According to DFT-r2SCAN, SrPt2B2C (space group I4/mmm) has a volume of the conventional unit cell (Z = 2) of 161.4 Å³ and a volume per atom of 13.45 Å³.
At the DFT-PBEsol level, MnB2 (space group P6/mmm) shows a volume of the conventional unit cell (3 atoms) of 22.39 Å³.
At the MACE-MPA-0 (machine-learned potential) level, Al2CoSr (space group Cmcm) shows a volume of the conventional unit cell of 331.6 Å³ and a number of atoms in the cell of 16.
According to DFT (LDA), Ag2Na2SeTe (space group P-6m2) has a volume of the conventional unit cell of 132.8 Å³ and a number of formula units Z of 1.
According to DFT-PBEsol, BaIn4O7 (space group Pmmn) has a volume of the conventional unit cell of 379.4 Å³ and a number of formula units Z of 2.
According to DFT-r2SCAN, Ca2LaFe3O9 (space group P-3m1) has a volume of the conventional unit cell of 165.2 Å³ and a number of formula units Z of 1.
At the DFT-HSE06 level, Cs2AgScBr6 (space group Fm-3m) shows a volume of the conventional unit cell of 1364 Å³ and a number of atoms in the cell of 40.
At the DFT-PBEsol level, Hf3GeO8 (space group P-4m2) shows a volume of the conventional unit cell of 127.6 Å³ and a number of formula units Z of 1.
According to DFT-r2SCAN, Al4BeB2O10 (space group Pc) has a volume of the conventional unit cell of 278.8 Å³ and a number of atoms in the cell of 34.
According to DFT-HSE06, Cd4BeTe5 (space group Imm2) has a volume of the conventional unit cell (Z = 2) of 647.1 Å³ and a volume per atom of 32.35 Å³.
At the DFT-r2SCAN level, La2SeF4 (space group R-3m) shows a volume of the conventional unit cell (hexagonal axes, 21 atoms) of 353.6 Å³.
According to DFT-PBEsol, Hf2B3C (space group Imm2) has a volume of the conventional unit cell (Z = 2) of 112.9 Å³ and a volume per atom of 9.410 Å³.
According to DFT-r2SCAN, cubic La2O3 (space group Ia-3) has a volume of the conventional unit cell (80 atoms) of 1484 Å³.
According to SevenNet-l3i5 (machine-learned potential), Pt7Ta (space group C2/m) has a volume of the conventional unit cell (16 atoms) of 254.6 Å³.
At the PW91 level, CdPbSeTe (space group Pmm2) shows a volume of the conventional unit cell (Z = 1) of 152.1 Å³.
At the DFT-PBE level, TaCu (space group C2/m) shows a volume of the conventional unit cell (Z = 10) of 310.9 Å³ and a volume per atom of 15.54 Å³.
At the BEEF-vdW level, CoMn2Ge (space group P4/mmm) shows a volume of the conventional unit cell (4 atoms) of 48.94 Å³.
According to GFN1-xTB (tight binding), WMoSe4 (space group Cm) (remark: doubtful: it relaxed to a cell whose proportions differ from the given one's by over 8%) has a volume of the conventional unit cell of 230.6 Å³ and a number of formula units Z of 2.
According to DFT-PBEsol, CuMn5Ge2 (space group Amm2) has a volume of the conventional unit cell (Z = 2) of 187.1 Å³.
At the PET-OMat-S (machine-learned potential) level, NiWHfSi3 (space group Pm) shows a volume of the conventional unit cell of 89.75 Å³ and a number of formula units Z of 1.
According to HSEsol, cubic perovskite TiSrO3 has a volume of the conventional unit cell of 57.71 Å³, a number of formula units Z of 1 and a volume per atom of 11.54 Å³.
At the DFT (LDA) level, GaSeI (space group C2/m) shows a volume of the conventional unit cell (12 atoms) of 356.5 Å³.
At the DFT-PBEsol level, ordered Ge1.5Si1.5N4 (space group R3) shows a volume of the conventional unit cell (hexagonal axes, 42 atoms) of 443.0 Å³.
According to MACE-MPA-0 (machine-learned potential), Pb2ZrTiO6 (space group Imm2) has a volume of the conventional unit cell (20 atoms) of 281.9 Å³.